Compound & Space group & Functional & ⟨ω$_{p}$⟩ [eV] \\
\hline
TaFeAl & #74 & r2SCAN, from the Fermi surface & 1.88 \\